Computed values

## (112̄0) TlBiSeTe surface (space group No. 160), 4.4-Å-thick slab
HSE06@PBE results
calculated Eg: 1.78 eV